Calculated properties

NbVP₂S₆ in C2, no. 5 by r²SCAN+rVV10 -> maximum magnetic moment on an individual atom 2.09 Bohr magnetons, magnetization 0.00 T
Rb₂AgPtBr₆ in P1̄, no. 2 by HSEsol -> maximum magnetic moment on an individual atom 0.45 Bohr magnetons, magnetization 0.00 T
Sc₂Ti₂IrB₅ in Cmcm, no. 63 by r2SCAN meta-GGA (remark: the magnetic order is undecided) -> maximum magnetic moment on an individual atom 0.32 Bohr magnetons, magnetization 0.06 T, abs((N_↑ − N_↓)/(N_↑ + N_↓)) at EF 46 %, min(E_non-FM) − EFM 0.0 meV per magnetic atom
Na₃Fe₂O₅ in P1, no. 1 by r²SCAN+U -> maximum magnetic moment on an individual atom 3.89 Bohr magnetons, magnetization 0.00 T, min(E_non-FM) − EFM -34 meV per magnetic atom
VTcCl₆ in P31m, no. 157 by r²SCAN+U -> maximum magnetic moment on an individual atom 2.14 Bohr magnetons, magnetization 0.00 T, min(E_non-FM) − EFM -121 meV per magnetic atom
MoCl5 in C2/m by DFT (PBE) -> maximum magnetic moment on an individual atom 0.63 Bohr magnetons, magnetization 0.06 T, abs((N_↑ − N_↓)/(N_↑ + N_↓)) at EF 100 %, min(E_non-FM) − EFM 0.0 meV per magnetic atom
ZnMn2PN4 in I-42m by r2SCAN meta-GGA -> maximum magnetic moment on an individual atom 3.49 Bohr magnetons, magnetization 0.00 T, abs((N_↑ − N_↓)/(N_↑ + N_↓)) at EF 0.0 %
Ca₃FeO₄ in R3̄m, no. 166 by HSE06 hybrid DFT -> maximum magnetic moment on an individual atom 3.56 Bohr magnetons, magnetization 0.46 T, min(E_non-FM) − EFM 0.0 meV per magnetic atom